First-principles data

Co$_2$Pt$_2$IrAl (#99)
functional: MACE-MPA-0 (machine-learned potential)
volume of the unit cell (Z = 1): 81.50 Å³

Mg$_2$GeO$_4$ (#55)
functional: HSE06 hybrid DFT
volume of the unit cell (Z = 2): 135.4 Å³